Computed values

1. geikielite (magnesium titanate): a model fitted to full electron-phonon transport (PBEsol, on bands fitted to HSE06's, with spin-orbit coupling) best power factor with holes, as a mean over directions, by a model fitted to full matrix elements 11 μW/(cm K²)
2. cubic intermetallic ZrAgZn$_{2}$ (F-43m): MS2 computed band gap 0.00 eV
3. tetragonal intermetallic RhPd$_{2}$ (I4/mmm): DFT (r2SCAN) (remark: metallic, and in good metals electrons carry most of the heat) bulk over shear modulus 2.24, longitudinal sound speed 5.18 km/s, transverse sound speed 2.74 km/s, mean sound speed 3.06 km/s, Debye temperature 372 K, minimum lattice thermal conductivity 0.99 W/(m K)
4. tetragonal intermetallic Ti$_{3}$Mo$_{2}$Ni (P4/mmm): TPSS volume 14.8 Å³ per atom
5. monoclinic Na$_{2}$LaScSeS$_{3}$ (Pm), +1% (010) biaxial strain: PET-OMat-S (machine-learned potential) volume 24.3 Å³ per atom
6. monoclinic C$_{13}$H$_{19}$NO$_{5}$ (P2$_{1}$): r2SCAN+rVV10 mean Bader basin volume (C) 8.4 Å³, mean Bader basin volume (H) 6.0 Å³, mean Bader basin volume (O) 15.8 Å³, mean Bader basin volume (N) 11.1 Å³
7. GdNi7O12 (Im-3), (110) surface: DFT (r2SCAN) surface energy 1.79 J/m²
8. tetragonal Ba$_{6}$Hf$_{5}$S$_{16}$ (barium hafnium sulfide) (I4/mmm): r2SCAN + SOC (remark: The undoped crystal's own electrons and holes change the coefficient by 10 μV/K or more up to 10¹⁹ per cm³ at 900 K, and the second set's often at heavier doping and lower temperature too. Those values, of which some even have their sign reversed, hang on the gap, and on giving electrons and holes the same relaxation time. r2SCAN usually makes a gap too narrow. HSE06 gives these bands a gap of 1.32 eV) undoped Seebeck coefficient (a, 600 K) -514 μV/K, undoped Seebeck coefficient (a, 900 K) -344 μV/K
9. cubic intermetallic VCo (Pm-3m): DFT (r2SCAN) shear modulus 105 GPa, Young's modulus 270 GPa, Poisson ratio 0.29, density 7.57 g/cm³, hydrostatic bulk modulus 210 GPa, universal anisotropy index 0.17
10. Rb2K(CO3)2 (C2/m): DFT (r2SCAN) electrons per atom (filled shells, Rb 4p) 6.0, band centre from the Fermi level (filled shells, Rb 4p) -9.44 eV, electrons per atom (filled shells, K 3p) 6.0, band centre from the Fermi level (filled shells, K 3p) -12.01 eV, electrons per atom (filled shells, C 2p) 1.4, band centre from the Fermi level (filled shells, C 2p) -5.95 eV
11. rhombohedral Y$_{6}$MoO$_{12}$ (yttrium molybdenum oxide) (R-3), H$_{i}$: r2SCAN with HSE06 band edges (remark: further charges may be stable) zero phonon line (hole capture at charge 0) 2.60 eV, relaxation energy (hole capture at charge 0) 0.88 eV, mean phonon energy (hole capture at charge 0) 72 meV, lower bound on the Huang Rhys factor (hole capture at charge 0) 12.2, classical barrier to nonradiative capture (hole capture at charge 0) 0.85 eV, emission peak if radiative (hole capture at charge 0) 1.73 eV
12. orthorhombic Ag$_{2}$Bi$_{2}$SeS$_{3}$ (Imm2): hybrid DFT (HSE06) computed band gap 0.58 eV
13. trigonal SrIr$_{2}$O$_{6}$ (strontium iridium oxide) (P-31m): DFT (r2SCAN) electron effective mass 3.10 electron masses
14. monoclinic lutetium pyrosilicate (P2$_{1}$/c): DFT (r2SCAN) bulk modulus 153 GPa
15. tetragonal NbWGe$_{2}$Si$_{2}$ (P4mm): PET-OMAD-S (machine-learned potential) lowest optical phonon at the zone centre (negative if imaginary) 125.7 cm⁻¹
16. tetragonal La$_{2}$Rh$_{4}$Sb$_{3}$Te (P-4m2): DFT (r2SCAN) magnetic moment 0.00 μB per atom